Calculated properties

Task: estimate the SevenNet-0+D3(BJ) (machine-learned potential) result for I3 Rb1 Zn1 [C2/m, No. 12].
Answer: unit cell volume 806.0 Å³, number of atoms in the cell 20 and volume per atom 40.30 Å³

Task: estimate the rev-vdW-DF2 result for TaW3SSe7 [P3m1].
Answer: unit cell volume 247.4 Å³ and number of atoms in the cell 12

Task: estimate the HSE06 result for NaCa2AgSb2 [P21/m].
Answer: unit cell volume (Z = 2) 325.3 Å³

Task: estimate the HSE06+D3 result for C8H6Te2 [P21/c].
Answer: unit cell volume 449.8 Å³, number of formula units Z 2 and volume per atom 14.06 Å³

Task: estimate the SevenNet-l3i5 (machine-learned potential) result for Ba2 O9 Pb1 Zr3 [C2, No. 5].
Answer: unit cell volume 461.8 Å³ and number of formula units Z 2

Task: estimate the PET-OMat-S (machine-learned potential) result for Hg1 Pb1 S3 Se1 Zn2 [Cm, No. 8].
Answer: unit cell volume (16 atoms) 432.7 Å³

Task: estimate the r2SCAN result for Cs2 Cu2 Se1 Te1 [Pm, No. 6].
Answer: unit cell volume 238.4 Å³, number of atoms in the cell 6 and volume per atom 39.74 Å³

Task: estimate the r2SCAN result for Hf3 Lu4 O12 [R3, No. 146].
Answer: unit cell volume (hexagonal axes, Z = 3) 711.4 Å³

Task: estimate the r2SCAN result for Ge16 Hf15 Os1 [Cm, No. 8].
Answer: unit cell volume (64 atoms) 1156 Å³ and volume per atom 18.07 Å³

Q: What does HSE06 give for Ag2 O4 Pt1 Zn1 [P2/m, No. 10]?
A: The unit cell volume (8 atoms) is 104.1 Å³ and the volume per atom is 13.01 Å³.

Q: What does r2SCAN give for C2 Nb1 Ta1 [P-3m1, No. 164]?
A: The unit cell volume is 105.1 Å³ and the number of formula units Z is 2.

Task: estimate the r2SCAN result for La5 Tl3 [I4/mcm, No. 140].
Answer: unit cell volume 1065 Å³ and number of atoms in the cell 32

Task: estimate the r2SCAN result for Mo [Fm-3m, No. 225].
Answer: unit cell volume (4 atoms) 63.62 Å³ and volume per atom 15.91 Å³

Q: What does PBEsol give for Ca1 Cu1 Ir1 Zn1 [R3m, No. 160]?
A: The unit cell volume (hexagonal axes, 12 atoms) is 229.3 Å³ and the volume per atom is 19.11 Å³.

Q: What does r2SCAN give for Cs2 O6 Pu1 Sr2 [C2/m, No. 12]?
A: The unit cell volume is 469.5 Å³, the number of formula units Z is 2 and the volume per atom is 21.34 Å³.

Task: estimate the r2SCAN+rVV10 result for Ca2 In1 Te4 Th1 [I4/mmm, No. 139].
Answer: unit cell volume 521.1 Å³ and number of atoms in the cell 16